{"formula": "Sn2NiF6", "sg": "P-3", "xc": "PBEsol+SOC", "remark": "other calculations of this phase find no net moment", "net magnetic moment per f.u. [μB]": 2.00}
{"formula": "Ti3MoCo2", "sg": "Cmmm", "xc": "DFT (PBEsol)", "magnetic moment [μB per formula unit]": 0.28}